MACE-MPA-0 (machine-learned potential) gives CuTlO₂ (P-4m2, tetragonal) a unit cell volume of 58.91 Å³ and a number of atoms in the cell of 4.
DFT-PBEsol predicts that HfPd₂Ag₃ (P4/mmm, tetragonal) has a volume of the unit cell of 196.2 Å³, a number of atoms in the cell of 12 and a volume per atom of 16.35 Å³.
DFT-r2SCAN gives K₄Bi₃SbO₁₂ (R3, rhombohedral) a unit cell volume (hexagonal axes) of 2941 Å³ and a number of atoms in the cell of 180.
DFT-HSE06 predicts that SmAgZnP₂ (P2/m, monoclinic) has a unit cell volume of 199.2 Å³ and a number of formula units Z of 2.
DFT-PBEsol predicts that PdNiSi₂ (Pmn2₁, orthorhombic) has a volume of the conventional unit cell of 106.1 Å³ and a number of formula units Z of 2.
r2SCAN+rVV10 predicts that Sr₅Bi₃O (I4/mcm, tetragonal) has a unit-cell volume of 1191 Å³ and a number of atoms in the cell of 36.
PET-OMAD-S (machine-learned potential) predicts that MgCd₂Sn (P4/mmm, tetragonal) has a unit cell volume of 87.75 Å³ and a number of atoms in the cell of 4.
DFT-PBEsol predicts that FeCoPd (I4mm, tetragonal) has a cell volume V (Z = 2) of 74.01 Å³ and a volume per atom of 12.34 Å³.